{"formula": "Ta₀.₅₄Si₀.₃Al₀.₀₈La₀.₀₈Ox glass", "xc": "r2SCAN+rVV10", "remark": "a learned potential made the glass", "vibrational entropy at 300 K [k_B per atom]": 2.25, "zero-point energy [meV/atom]": 81.2}
{"formula": "Zn₀.₅₆Sn₀.₃₄W₀.₁Ox glass", "xc": "r2SCAN+rVV10", "remark": "a learned potential made the glass", "vibrational entropy at 300 K [k_B per atom]": 2.62, "zero-point energy [meV/atom]": 64.5}
{"formula": "glassy Fe–Si–B (69 at.% Fe, 17 at.% Si and 14 at.% B)", "xc": "r2SCAN", "remark": "a learned potential made the glass", "vibrational entropy at 300 K [k_B per atom]": 2.95, "zero-point energy [meV/atom]": 49.1}
{"formula": "TaBiOx glass (Ta:Bi = 76:24)", "xc": "r2SCAN+rVV10", "remark": "a learned potential made the glass", "vibrational entropy at 300 K [k_B per atom]": 2.68, "zero-point energy [meV/atom]": 67.4}
{"formula": "glassy Co–W–B–C (60 at.% Co, 6 at.% W, 28 at.% B and 6 at.% C)", "xc": "r2SCAN", "remark": "a learned potential made the glass", "vibrational entropy at 300 K [k_B per atom]": 2.67, "zero-point energy [meV/atom]": 57.6}
{"formula": "Ge–Si–Se glass (26 at.% Ge, 5 at.% Si and 69 at.% Se)", "xc": "r2SCAN+rVV10", "remark": "a learned potential made the glass", "vibrational entropy at 300 K [k_B per atom]": 4.69, "zero-point energy [meV/atom]": 30.3}
{"formula": "Sn–Se glass (5 at.% Sn and 95 at.% Se)", "xc": "r2SCAN+rVV10", "remark": "a learned potential made the glass", "vibrational entropy at 300 K [k_B per atom]": 5.40, "zero-point energy [meV/atom]": 23.9}
{"formula": "glassy zirconium-copper (80 at.% Zr and 20 at.% Cu)", "xc": "r2SCAN", "remark": "a learned potential made the glass", "vibrational entropy at 300 K [k_B per atom]": 4.73, "zero-point energy [meV/atom]": 24.6}
{"formula": "Zr₀.₄₇Ti₀.₃₁Hf₀.₁₁Mg₀.₁₁Ox glass", "xc": "r2SCAN+rVV10", "remark": "a learned potential made the glass", "vibrational entropy at 300 K [k_B per atom]": 2.18, "zero-point energy [meV/atom]": 70.8}
{"formula": "Si-Mg-O-N glass (cation ratio Si:Mg = 77:23, N/(N+O) = 0.68)", "xc": "r2SCAN+rVV10", "remark": "a learned potential made the glass", "vibrational entropy at 300 K [k_B per atom]": 1.43, "zero-point energy [meV/atom]": 103}
{"formula": "Hf₀.₇₃Y₀.₂₇Ox glass", "xc": "r2SCAN+rVV10", "remark": "a learned potential made the glass", "vibrational entropy at 300 K [k_B per atom]": 2.50, "zero-point energy [meV/atom]": 65.2}
{"formula": "amorphous Ti89Nb11 oxide", "xc": "r2SCAN+rVV10", "remark": "a learned potential made the glass", "vibrational entropy at 300 K [k_B per atom]": 2.10, "zero-point energy [meV/atom]": 74.1}
{"formula": "amorphous Si52La25Ba23 oxide", "xc": "r2SCAN+rVV10", "remark": "a learned potential made the glass", "vibrational entropy at 300 K [k_B per atom]": 2.48, "zero-point energy [meV/atom]": 79.5}
{"formula": "amorphous Ta60Zr32Si8 oxide", "xc": "r2SCAN+rVV10", "remark": "a learned potential made the glass", "vibrational entropy at 300 K [k_B per atom]": 2.36, "zero-point energy [meV/atom]": 73.1}
{"formula": "silicon-boron-nitrogen glass (24 at.% Si, 47 at.% B and 29 at.% N, density 2.443 g/cm³)", "xc": "r2SCAN+rVV10", "remark": "a learned potential made the glass", "vibrational entropy at 300 K [k_B per atom]": 1.26, "zero-point energy [meV/atom]": 116}
{"formula": "Ge–Sb–Se–S glass (14 at.% Ge, 20 at.% Sb, 50 at.% Se and 16 at.% S)", "xc": "r2SCAN+rVV10", "remark": "a learned potential made the glass", "vibrational entropy at 300 K [k_B per atom]": 4.86, "zero-point energy [meV/atom]": 28.2}
{"formula": "Nb₀.₆₇W₀.₂₄Si₀.₀₉Ox glass", "xc": "r2SCAN+rVV10", "remark": "a learned potential made the glass; the cells have voids", "vibrational entropy at 300 K [k_B per atom]": 2.42, "zero-point energy [meV/atom]": 75.1}
{"formula": "amorphous Zr46Hf24Ti16Lu14 oxide", "xc": "r2SCAN+rVV10", "remark": "a learned potential made the glass", "vibrational entropy at 300 K [k_B per atom]": 2.35, "zero-point energy [meV/atom]": 68.1}
{"formula": "amorphous Si91Al9 oxynitride with 73% N", "xc": "r2SCAN+rVV10", "remark": "a learned potential made the glass", "vibrational entropy at 300 K [k_B per atom]": 1.29, "zero-point energy [meV/atom]": 109}
{"formula": "amorphous Ge44Nb32Si24 oxide", "xc": "r2SCAN+rVV10", "remark": "a learned potential made the glass; the cells have voids", "vibrational entropy at 300 K [k_B per atom]": 2.19, "zero-point energy [meV/atom]": 82.8}
{"formula": "glassy Co–Ni–B (62 at.% Co, 5 at.% Ni and 33 at.% B)", "xc": "r2SCAN", "remark": "a learned potential made the glass", "vibrational entropy at 300 K [k_B per atom]": 2.65, "zero-point energy [meV/atom]": 57.2}
{"formula": "Bi₀.₅Pb₀.₃₆Zr₀.₁₄Ox glass", "xc": "r2SCAN+rVV10", "remark": "a learned potential made the glass; the cells have voids", "vibrational entropy at 300 K [k_B per atom]": 3.62, "zero-point energy [meV/atom]": 48.2}
{"formula": "amorphous Si60P30Al10 oxide", "xc": "r2SCAN+rVV10", "remark": "a learned potential made the glass", "vibrational entropy at 300 K [k_B per atom]": 1.76, "zero-point energy [meV/atom]": 105}
{"formula": "glassy Ni–Hf–Zr (55 at.% Ni, 25 at.% Hf and 20 at.% Zr)", "xc": "r2SCAN", "remark": "a learned potential made the glass", "vibrational entropy at 300 K [k_B per atom]": 4.40, "zero-point energy [meV/atom]": 27.8}
{"formula": "Zn₀.₆₄Ga₀.₃₆Ox glass", "xc": "r2SCAN+rVV10", "remark": "a learned potential made the glass", "vibrational entropy at 300 K [k_B per atom]": 2.66, "zero-point energy [meV/atom]": 62.8}
{"formula": "amorphous Al62Ba20Si18 oxynitride with 34% N", "xc": "r2SCAN+rVV10", "remark": "a learned potential made the glass", "vibrational entropy at 300 K [k_B per atom]": 1.94, "zero-point energy [meV/atom]": 86.7}
{"formula": "amorphous Sn65In29W6 oxide", "xc": "r2SCAN+rVV10", "remark": "a learned potential made the glass", "vibrational entropy at 300 K [k_B per atom]": 2.45, "zero-point energy [meV/atom]": 67.3}
{"formula": "SiBaOx glass (Si:Ba = 89:11)", "xc": "r2SCAN+rVV10", "remark": "a learned potential made the glass", "vibrational entropy at 300 K [k_B per atom]": 1.89, "zero-point energy [meV/atom]": 99.9}
{"formula": "Hf₀.₅₃Al₀.₁₉Nb₀.₁₇Zr₀.₁₁Ox glass", "xc": "r2SCAN+rVV10", "remark": "a learned potential made the glass", "vibrational entropy at 300 K [k_B per atom]": 2.24, "zero-point energy [meV/atom]": 72.5}
{"formula": "Si₀.₆₈Ba₀.₁₆Al₀.₁P₀.₀₆Ox glass", "xc": "r2SCAN+rVV10", "remark": "a learned potential made the glass", "vibrational entropy at 300 K [k_B per atom]": 1.97, "zero-point energy [meV/atom]": 96.4}
{"formula": "Al-Hf-Si-O-N glass (cation ratio Al:Hf:Si = 59:26:15, N/(N+O) = 0.32)", "xc": "r2SCAN+rVV10", "remark": "a learned potential made the glass", "vibrational entropy at 300 K [k_B per atom]": 1.78, "zero-point energy [meV/atom]": 87.8}
{"formula": "Ti₀.₅₁Al₀.₃₁Zr₀.₁₈Ox glass", "xc": "r2SCAN+rVV10", "remark": "a learned potential made the glass", "vibrational entropy at 300 K [k_B per atom]": 1.92, "zero-point energy [meV/atom]": 78.5}